Calculated properties

When TaMo2 in Fmmm is calculated with DFT (PBEsol), the volume of the unit cell is 192.2 Å³ and the number of atoms in the cell is 12.
We ran optB88-vdW on Ta2NbN3 in P-6 and found that its volume of the unit cell (6 atoms) is 69.41 Å³.
We ran PET-OMAD-S (machine-learned potential) on Al4SSe5 in C2/m and found that its volume of the unit cell is 405.6 Å³, its number of formula units Z is 2 and its volume per atom is 20.28 Å³.
When InAlP2 in P-4m2 is calculated with r2SCAN+rVV10, the volume of the unit cell is 365.0 Å³, the number of formula units Z is 4 and the volume per atom is 22.81 Å³.
When HfTi3Si4 in Pmmm is calculated with PET-OMAD-S (machine-learned potential), the volume of the unit cell (8 atoms) is 119.5 Å³.
We ran PET-OMat-S (machine-learned potential) on UCo4Sn in F-43m and found that its volume of the unit cell (24 atoms) is 337.3 Å³ and its volume per atom is 14.05 Å³.
When CsRbNiF6 in F-43m is calculated with r2SCAN meta-GGA, the volume of the unit cell (36 atoms) is 655.9 Å³ and the volume per atom is 18.22 Å³.
We ran r2SCAN meta-GGA on In2GeO2 in Immm and found that its volume of the unit cell is 184.9 Å³ and its number of atoms in the cell is 10.
We ran DFT (PBE) on YAlN2 in P-4m2 and found that its volume of the unit cell (4 atoms) is 56.95 Å³ and its volume per atom is 14.24 Å³.
When Ca3HfZr2Bi6 in C2/m is calculated with HSE06 hybrid DFT, the volume of the unit cell is 715.1 Å³ and the number of atoms in the cell is 24.
We ran r2SCAN meta-GGA on KLaNi4P4 in P4/nmm and found that its volume of the unit cell (Z = 2) is 346.2 Å³.
We ran DFT-LDA on Ag2GeS3 in Imm2 and found that its volume of the unit cell (Z = 2) is 251.7 Å³.